Calculated properties

Task: estimate the DFT-r2SCAN result for the niobium iron boride Nb2FeB2 [P4/mbm].
Answer: Nb 4d PDOS at E_F (states/eV/Nb atom) 0.43, Fe 3d PDOS at E_F (states/eV/Fe atom) 0.45 and B 2p PDOS at E_F (states/eV/B atom) 0.098

Task: estimate the DFT-r2SCAN result for Y3ZrPt12 [P4/mmm].
Answer: Y 4d PDOS at E_F (states/eV/Y atom) 0.21, Zr 4d PDOS at E_F (states/eV/Zr atom) 0.25 and Pt 5d PDOS at E_F (states/eV/Pt atom) 0.61

Q: What does DFT-r2SCAN give for intermetallic Ba3Pd4Zn4 [I-43m]?
A: The Ba 5d PDOS at E_F (states/eV/Ba atom) is 0.95, the Pd 4d PDOS at E_F (states/eV/Pd atom) is 0.22 and the Zn 3d PDOS at E_F (states/eV/Zn atom) is 0.010.

Task: estimate the DFT-r2SCAN result for intermetallic TiRhPt6 [P4/mmm].
Answer: Ti 3d PDOS at E_F (states/eV/Ti atom) 0.46, Rh 4d PDOS at E_F (states/eV/Rh atom) 2.05 and Pt 5d PDOS at E_F (states/eV/Pt atom) 0.94

Q: What does DFT-r2SCAN give for intermetallic Li17Ag3Sn6 [P31m]?
A: The Ag 4d PDOS at E_F (states/eV/Ag atom) is 0.055, the Sn 5s PDOS at E_F (states/eV/Sn atom) is 0.017 and the Sn 5p PDOS at E_F (states/eV/Sn atom) is 0.91.

Q: What does DFT-r2SCAN give for CaPtSn4 [P21/m]?
A: The Ca 3d PDOS at E_F (states/eV/Ca atom) is 0.20, the Pt 5d PDOS at E_F (states/eV/Pt atom) is 0.22, the Sn 5s PDOS at E_F (states/eV/Sn atom) is 0.085 and the Sn 5p PDOS at E_F (states/eV/Sn atom) is 0.33.

Q: What does DFT-r2SCAN give for CeCm5N6 [C2/m]?
A: The Ce 5d PDOS at E_F (states/eV/Ce atom) is 0.12, the Ce 4f PDOS at E_F (states/eV/Ce atom) is 1.46, the Cm-6d N(E_F) in states per eV per Cm atom is 0.18, the Cm-5f N(E_F) in states per eV per Cm atom is 0.036 and the N 2p PDOS at E_F (states/eV/N atom) is 0.030.

Task: estimate the DFT-r2SCAN result for intermetallic Sc3ZrIn [C2/m].
Answer: Sc 3d PDOS at E_F (states/eV/Sc atom) 0.70, Zr 4d PDOS at E_F (states/eV/Zr atom) 0.91, In 5s PDOS at E_F (states/eV/In atom) 0.024 and In 5p PDOS at E_F (states/eV/In atom) 0.35

Task: estimate the DFT-r2SCAN result for intermetallic Mg5ZnGa [P4/mmm].
Answer: Zn 3d PDOS at E_F (states/eV/Zn atom) 0.003, Ga 4s PDOS at E_F (states/eV/Ga atom) 0.065 and Ga 4p PDOS at E_F (states/eV/Ga atom) 0.55

Task: estimate the DFT-r2SCAN result for intermetallic SrPdAg2In [Imm2].
Answer: Sr 4d PDOS at E_F (states/eV/Sr atom) 0.45, Pd 4d PDOS at E_F (states/eV/Pd atom) 0.22, Ag 4d PDOS at E_F (states/eV/Ag atom) 0.054, In 5s PDOS at E_F (states/eV/In atom) 0.098 and In 5p PDOS at E_F (states/eV/In atom) 0.76

Q: What does DFT-r2SCAN give for the silver copper selenide Ag6CuSe4 [I-42m]?
A: The Ag 4d PDOS at E_F (states/eV/Ag atom) is 0.12, the Cu 3d PDOS at E_F (states/eV/Cu atom) is 0.24 and the Se 4p PDOS at E_F (states/eV/Se atom) is 0.55.

Task: estimate the DFT-r2SCAN result for intermetallic FeNi5Zn4 [P4/mmm].
Answer: Fe 3d PDOS at E_F (states/eV/Fe atom) 0.69, Ni 3d PDOS at E_F (states/eV/Ni atom) 0.33 and Zn 3d PDOS at E_F (states/eV/Zn atom) 0.009

Q: What does r2SCAN+rVV10 give for intermetallic CaIn2Bi5 [I4/mmm]?
A: The Ca 3d PDOS at E_F (states/eV/Ca atom) is 0.37, the In 5s PDOS at E_F (states/eV/In atom) is 0.18, the In 5p PDOS at E_F (states/eV/In atom) is 0.28, the Bi 6s PDOS at E_F (states/eV/Bi atom) is 0.031 and the Bi 6p PDOS at E_F (states/eV/Bi atom) is 0.68.

Task: estimate the DFT-r2SCAN result for Mg2Ir4In2B [I4/mmm].
Answer: Ir 5d PDOS at E_F (states/eV/Ir atom) 0.31, In 5s PDOS at E_F (states/eV/In atom) 0.058, In 5p PDOS at E_F (states/eV/In atom) 0.16 and B 2p PDOS at E_F (states/eV/B atom) 0.19

Q: What does DFT-r2SCAN give for Nb3Zn3C [Fd-3m]?
A: The Nb 4d PDOS at E_F (states/eV/Nb atom) is 0.60, the Zn 3d PDOS at E_F (states/eV/Zn atom) is 0.010 and the C 2p PDOS at E_F (states/eV/C atom) is 0.082.

Task: estimate the DFT-r2SCAN result for FePd5S [P4/mmm].
Answer: Fe 3d PDOS at E_F (states/eV/Fe atom) 0.77, Pd 4d PDOS at E_F (states/eV/Pd atom) 0.33 and S 3p PDOS at E_F (states/eV/S atom) 0.43

Q: What does r2SCAN+rVV10 give for the platinum rhodium telluride PtRh2Te6 [P-31m]?
A: The Pt 5d PDOS at E_F (states/eV/Pt atom) is 0.11, the Rh 4d PDOS at E_F (states/eV/Rh atom) is 0.25, the Te 5s PDOS at E_F (states/eV/Te atom) is 0.012 and the Te 5p PDOS at E_F (states/eV/Te atom) is 0.42.

Task: estimate the DFT-r2SCAN result for V4CNS2 [P-3m1].
Answer: V 3d PDOS at E_F (states/eV/V atom) 1.68, C 2p PDOS at E_F (states/eV/C atom) 0.066, N 2p PDOS at E_F (states/eV/N atom) 0.27 and S 3p PDOS at E_F (states/eV/S atom) 0.17

Task: estimate the DFT-r2SCAN result for intermetallic Ca12PtZn6 [Im-3].
Answer: Ca 3d PDOS at E_F (states/eV/Ca atom) 0.80, Pt 5d PDOS at E_F (states/eV/Pt atom) 0.11 and Zn 3d PDOS at E_F (states/eV/Zn atom) 0.007

Task: estimate the DFT-r2SCAN result for the manganese gallium aluminum selenide MnGa2AlSe6 [C2/c].
Answer: Mn 3d PDOS at E_F (states/eV/Mn atom) 0.43, Ga 4s PDOS at E_F (states/eV/Ga atom) 0.008, Ga 4p PDOS at E_F (states/eV/Ga atom) 0.025, Al 3p PDOS at E_F (states/eV/Al atom) 0.016 and Se 4p PDOS at E_F (states/eV/Se atom) 0.26

Task: estimate the DFT-r2SCAN result for intermetallic Mg5RhAg [P4/mmm].
Answer: Rh 4d PDOS at E_F (states/eV/Rh atom) 0.36 and Ag 4d PDOS at E_F (states/eV/Ag atom) 0.022

Q: What does DFT-r2SCAN give for intermetallic LaMgNi [Pmma]?
A: The La 5d PDOS at E_F (states/eV/La atom) is 1.03, the La 4f PDOS at E_F (states/eV/La atom) is 0.11 and the Ni 3d PDOS at E_F (states/eV/Ni atom) is 0.33.

Task: estimate the DFT-r2SCAN result for the scandium arsenide Sc2As [P-62m].
Answer: Sc 3d PDOS at E_F (states/eV/Sc atom) 0.64, As 4s PDOS at E_F (states/eV/As atom) 0.004 and As 4p PDOS at E_F (states/eV/As atom) 0.041

Q: What does DFT-r2SCAN give for the yttrium scandium copper germanide YScCu2Ge2 [P-3m1]?
A: The Y 4d PDOS at E_F (states/eV/Y atom) is 0.50, the Sc 3d PDOS at E_F (states/eV/Sc atom) is 0.62, the Cu 3d PDOS at E_F (states/eV/Cu atom) is 0.088, the Ge 4s PDOS at E_F (states/eV/Ge atom) is 0.007 and the Ge 4p PDOS at E_F (states/eV/Ge atom) is 0.13.